Simulation summary

Q: What does MACE-MPA-0 (machine-learned potential) give for MgHfO3 in Cmce?
A: The unit-cell volume (Z = 8) is 497.0 Å³.

Q: What does DFT-r2SCAN give for Sc9HfAl2 in P4/mmm?
A: The unit-cell volume (12 atoms) is 271.0 Å³.

Task: estimate the DFT-r2SCAN result for Mg2AgAl in Pmmm.
Answer: unit-cell volume 73.96 Å³, number of formula units Z 1 and volume per atom 18.49 Å³

Q: What does DFT-r2SCAN give for monoclinic Ni2Cr3O12 in P2_1/c, #14?
A: The unit-cell volume is 869.7 Å³, the number of atoms in the cell is 68 and the volume per atom is 12.79 Å³.

Q: What does DFT-r2SCAN give for cubic CdV2O4 in Fd-3m, #227 (remark: not the ground state)?
A: The unit-cell volume (56 atoms) is 651.7 Å³.

Q: What does DFT-PBEsol give for inverse perovskite Ba3PbO in Pm-3m?
A: The unit-cell volume is 159.8 Å³ and the number of formula units Z is 1.

Q: What does PET-OMat-S (machine-learned potential) give for monoclinic Nb4Co3Ni3Al2 in Pm, #6?
A: The unit-cell volume is 160.8 Å³, the number of atoms in the cell is 12 and the volume per atom is 13.40 Å³.

Task: estimate the DFT-HSE06 result for tetragonal BaRuP in P4/nmm, #129.
Answer: unit-cell volume 162.7 Å³ and number of formula units Z 2

Task: estimate the DFT-r2SCAN result for Ta3NbAu8 in Immm.
Answer: unit-cell volume 411.3 Å³ and number of atoms in the cell 24

Task: estimate the DFT-PBEsol result for hexagonal Ni3In2Sb in P6/mmm, #191.
Answer: unit-cell volume 100.5 Å³ and number of formula units Z 1

Task: estimate the MACE-MPA-0 (machine-learned potential) result for tetragonal AuAg3 in I4/mmm, #139.
Answer: unit-cell volume (Z = 2) 143.9 Å³

Q: What does PET-OMAD-S (machine-learned potential) give for FeB-type YNi in Pnma?
A: The unit-cell volume is 154.9 Å³ and the number of atoms in the cell is 8.

Q: What does MS1 give for trigonal GaB3As3Bi in P3m1, #156?
A: The unit-cell volume (Z = 1) is 140.0 Å³.

Q: What does DFT-r2SCAN give for spinel cobalt(II,III) sulfide?
A: The unit-cell volume is 844.5 Å³ and the number of atoms in the cell is 56.

Q: What does DFT (LDA) give for trigonal WVS3Se in P3m1, #156 (remark: doubtful)?
A: The unit-cell volume is 101.7 Å³ and the number of formula units Z is 1.

Task: estimate the MACE-MPA-0 (machine-learned potential) result for trigonal ScAg2InO4 in P-3m1, #164.
Answer: unit-cell volume (Z = 1) 118.9 Å³ and volume per atom 14.86 Å³